Computed values

monoclinic Fe₇Ga₃ [C2/m], (310) slab; DFT (r2SCAN); work function 4.46 eV
Mn₃Rh, (111) surface slab, thickness ≈ 8 Å, Fe substituted for the outermost Mn; HSEsol (remark: doubtful: the cells may be in different spin or electronic states, so their differences needn't come from the stated change); work function 4.63 eV